Simulation summary

compound & space group & case & functional & remark & result \\
\hline
sodium aurate & #141 & - & r²SCAN & - & calculated band gap 1.8 eV \\
CoNiZnZr & #216 & - & HSE & - & V/N 14 Å^3/atom \\
Sr2ZnSbN & P21/m & - & r2SCAN+rVV10 & - & elastic shear modulus 33.4 GPa; E 82.6 GPa; ν 0.24; crystal density 5.08 g/cm3; inverse volume compressibility 50.8 GPa; universal elastic anisotropy index 0.28 \\
Si6TaVW & #42 & (010) slab, 15.8 Å thick layer & WC & doubtful: it includes the strain energy of another functional's geometry & surface energy per unit area 2.4 J/m2 \\
C6H4Ag2N4 & #14 & free carriers (electrons) & HSE06+SOC & - & Seebeck coefficient at 300 K and a carrier concentration of 1e+18 cm⁻³ -593 μV/K; Seebeck coefficient at 300 K and a carrier concentration of 1e+19 cm⁻³ -394 μV/K; Seebeck coefficient at 300 K and a carrier concentration of 1e+20 cm⁻³ -197 μV/K; Seebeck coefficient at 300 K and a carrier concentration of 1e+21 cm⁻³ -35 μV/K \\
Al3Ga4I16Tl & #1 & - & HSE & - & calculated band gap 3.3 eV \\
rutile GeO2 & P42/mnm & As on Ge's site next to As on Ge's site & HSE & - & ε(0/+2) − Ev 3.12 eV; Ec − ε(0/+2) 0.62 eV \\
Br12Mg5Sn & #12 & - & r2SCAN+rVV10 & - & V/N 28 Å^3/atom \\